ordered In₀.₇₅Ga₀.₂₅P (P4̄3m) / HSE06 hybrid DFT / lattice contribution to the a-axis thermal conductivity at room temperature (HSE06 + BTE) 54.57 W m-1 K-1 / b-axis lattice thermal conductivity at room temperature (HSE06, phonon BTE) 54.57 W m-1 K-1 / c-axis lattice thermal conductivity at room temperature from the Boltzmann transport equation with HSE06 54.57 W m-1 K-1 / phonon mean free path at which the normalized cumulative κL reaches 0.5 (BTE with HSE06, T = 300 K) 618.8 nm / average lattice thermal conductivity without isotope scattering at room temperature from the Boltzmann transport equation using HSE06 55.47 W m-1 K-1 / fraction of the scattering of heat-carrying phonons arising from four-phonon (4ph) processes in an HSE06 Boltzmann transport calculation at room temperature 25.2 %
HfNbO4 (I41md) / HSE06 hybrid DFT (remark: without scattering by spins) / lattice contribution to the a-axis thermal conductivity at room temperature (HSE06 + BTE) 10.40 W m-1 K-1 / b-axis lattice thermal conductivity at room temperature (HSE06, phonon BTE) 10.40 W m-1 K-1 / c-axis lattice thermal conductivity at room temperature from the Boltzmann transport equation with HSE06 11.92 W m-1 K-1 / average lattice thermal conductivity without isotope scattering at room temperature from the Boltzmann transport equation using HSE06 10.93 W m-1 K-1 / largest eigenvalue of the κl tensor at room temperature (HSE06 + BTE) 11.92 W m-1 K-1
Sr2CuF6 (Cmce) / HSE06 hybrid DFT (remark: without scattering by spins) / lattice contribution to the a-axis thermal conductivity at room temperature (HSE06 + BTE) 2.43 W m-1 K-1 / b-axis lattice thermal conductivity at room temperature (HSE06, phonon BTE) 2.67 W m-1 K-1 / c-axis lattice thermal conductivity at room temperature from the Boltzmann transport equation with HSE06 2.53 W m-1 K-1 / average lattice thermal conductivity without isotope scattering at room temperature from the Boltzmann transport equation using HSE06 2.54 W m-1 K-1 / largest eigenvalue of the κl tensor at room temperature (HSE06 + BTE) 2.67 W m-1 K-1
MoYO₃ (Pnma) / HSE06 hybrid DFT (remark: without scattering by spins) / lattice contribution to the a-axis thermal conductivity at room temperature (HSE06 + BTE) 3.11 W m-1 K-1 / b-axis lattice thermal conductivity at room temperature (HSE06, phonon BTE) 2.20 W m-1 K-1 / c-axis lattice thermal conductivity at room temperature from the Boltzmann transport equation with HSE06 2.08 W m-1 K-1 / average lattice thermal conductivity without isotope scattering at room temperature from the Boltzmann transport equation using HSE06 2.48 W m-1 K-1 / largest eigenvalue of the κl tensor at room temperature (HSE06 + BTE) 3.11 W m-1 K-1
Ca2Sb2O7 (Imma) / HSE06 hybrid DFT / lattice contribution to the a-axis thermal conductivity at room temperature (HSE06 + BTE) 2.75 W m-1 K-1 / b-axis lattice thermal conductivity at room temperature (HSE06, phonon BTE) 3.28 W m-1 K-1 / c-axis lattice thermal conductivity at room temperature from the Boltzmann transport equation with HSE06 2.41 W m-1 K-1 / phonon mean free path at which the normalized cumulative κL reaches 0.5 (BTE with HSE06, T = 300 K) 12.7 nm / average lattice thermal conductivity without isotope scattering at room temperature from the Boltzmann transport equation using HSE06 2.82 W m-1 K-1 / fraction of the scattering of heat-carrying phonons arising from four-phonon (4ph) processes in an HSE06 Boltzmann transport calculation at room temperature 24.2 %